formula  space group  functional  result
B<sub>4</sub>AsP<sub>3</sub>  P3m1  r2SCAN+rVV10  conventional cell volume (8 atoms) 96.88 Å³; volume per atom 12.11 Å³
TiPtSi  F-43m  PET-MAD-S 1.6 (machine-learned potential)  cell volume (Z = 4) 201.8 Å³
YLuSc<sub>2</sub>O<sub>6</sub>  R3  MACE-MPA-0 (machine-learned potential)  volume of the conventional unit cell (hexagonal axes, 30 atoms) 392.9 Å³
ZrSe  Cmcm  DFT-PBEsol  conventional cell volume 154.1 Å³; number of atoms in the cell 8
GeSi3O8  C2/m  LAK  cell volume V 197.6 Å³; number of atoms in the cell 24
PuPr₂N₄  Pbam  DFT-r2SCAN  cell volume V 218.4 Å³; number of formula units Z 2
SrCaTi<sub>2</sub>O<sub>6</sub>  I-42m  DFT-r2SCAN  unit cell volume 231.0 Å³; number of formula units Z 2
Hf2ZrTiO8  P2/m  DFT-r2SCAN  unit cell volume (12 atoms) 144.3 Å³; volume per atom 12.02 Å³
Na<sub>4</sub>OBr<sub>2</sub>  I4/mmm  PET-MAD-S 1.6 (machine-learned potential)  unit-cell volume 298.7 Å³; number of atoms in the cell 14; volume per atom 21.33 Å³
Bi<sub>2</sub>CoSnO<sub>6</sub>  P2<sub>1</sub>/c  r2SCAN+U+rVV10  unit-cell volume (Z = 4) 525.2 Å³; volume per atom 13.13 Å³
HfTa<sub>2</sub>Nb<sub>2</sub>  P-1  DFT-HSE06  unit cell volume (Z = 1) 94.14 Å³; volume per atom 18.83 Å³
RbCu<sub>2</sub>VS<sub>4</sub>  Ama2  DFT-r2SCAN  unit cell volume 739.2 Å³; number of atoms in the cell 32; volume per atom 23.10 Å³
BeMn2Co5C2  P4/mbm  DFT-PBE  volume of the conventional unit cell (20 atoms) 189.2 Å³
ZrV<sub>2</sub>Ga<sub>4</sub>  I4/mmm  DFT-r2SCAN  unit cell volume 217.3 Å³; number of atoms in the cell 14
AgNbO<sub>3</sub>  R3c  DFT-PBE  unit cell volume (hexagonal axes) 378.1 Å³; number of formula units Z 6
BiAlAu₆  P4/mmm  DFT-r2SCAN  unit cell volume 161.1 Å³; number of formula units Z 1; volume per atom 20.14 Å³
Cu<sub>4</sub>SiGeTe<sub>6</sub>  Cm  HSE12s  unit-cell volume 644.5 Å³; number of formula units Z 2
Pt<sub>2</sub>NiAg<sub>2</sub>Cu<sub>7</sub>  Pmm2  SevenNet-l3i5 (machine-learned potential)  cell volume V (Z = 1) 162.1 Å³
AgCu5  P4/mmm  WC  cell volume V 73.31 Å³; number of formula units Z 1
BaCu<sub>2</sub>Sb<sub>2</sub>  I4/mmm  r2SCAN+rVV10  conventional cell volume 238.0 Å³; number of atoms in the cell 10; volume per atom 23.80 Å³
Si<sub>3</sub>Sb<sub>4</sub>  Fd-3m  DFT-r2SCAN  unit cell volume 1466 Å³; number of atoms in the cell 56
In<sub>2</sub>AlP<sub>3</sub>  P3m1  GFN1-xTB (tight binding)  volume of the unit cell (Z = 1) 147.7 Å³; volume per atom 24.61 Å³
AlTi<sub>2</sub>O<sub>4</sub>  Fd-3m  r2SCAN+U  unit-cell volume (56 atoms) 590.8 Å³
HgSn  Pm-3m  DFT-PBEsol  unit cell volume 49.39 Å³; number of formula units Z 1
CaBr<sub>2</sub>  Fm-3m  MS-B86bl  unit cell volume 382.0 Å³; number of formula units Z 4
Cu2VO4(OH)  P212121  DFT-r2SCAN  unit cell volume (72 atoms) 773.3 Å³; volume per atom 10.74 Å³
ZrSeS<sub>4</sub>  P2/m  rev-vdW-DF2  unit-cell volume 131.7 Å³; number of formula units Z 1; volume per atom 21.96 Å³
CuSiP<sub>2</sub>  I-42d  PET-MAD-S 1.6 (machine-learned potential)  cell volume V 282.8 Å³; number of formula units Z 4; volume per atom 17.67 Å³
SbF<sub>5</sub>  P6<sub>3</sub>/mmc  r2SCAN+rVV10  cell volume 187.8 Å³; number of atoms in the cell 12
Ti<sub>11</sub>OsB<sub>24</sub>  R-3m  DFT-r2SCAN  conventional cell volume (hexagonal axes) 918.0 Å³; number of atoms in the cell 108
CsHg  P-1  MACE-MPA-0 (machine-learned potential)  volume of the unit cell 416.4 Å³; number of formula units Z 4
Ca<sub>2</sub>Au<sub>2</sub>AsSb  P3m1  DFT-PBEsol  unit cell volume (6 atoms) 136.5 Å³